Computed values

With r²SCAN+U, we obtain for copper cobalt oxide (Cu₃CoO₆) (space group Cmmm) a bulk/shear modulus ratio of 2.72, a longitudinal sound velocity of 6.81 km s⁻¹, a shear sound velocity of 3.38 km s⁻¹, an average sound velocity of 3.80 km s⁻¹, a θD of 529 K and a minimum lattice thermal conductivity of 1.7 W/(m·K).